Nb2Mo5 (C2/m, no. 12) by PET-OMAD-S (machine-learned potential) → cell volume per atom 15.9 Å^3/atom
CaCuAsO4 (Imma, no. 74), n-type carriers by HSE06+SOC → Seebeck coefficient S at T = 600 K and doping concentration 1e+18 cm⁻³ -536 μV/K, Seebeck coefficient S at T = 600 K and doping concentration 1e+19 cm⁻³ -340 μV/K, Seebeck coefficient S at T = 600 K and doping concentration 1e+20 cm⁻³ -157 μV/K, Seebeck coefficient S at T = 600 K and doping concentration 1e+21 cm⁻³ -44 μV/K